{"formula": "rhombohedral BiAlO3", "xc": "derived from r2SCAN+rVV10, and from the RPA on the lowest face (on RPBE's orbitals, with r2SCAN+rVV10's relaxation)", "K_Ic (Griffith, RPA) [MPa √m]": 0.59}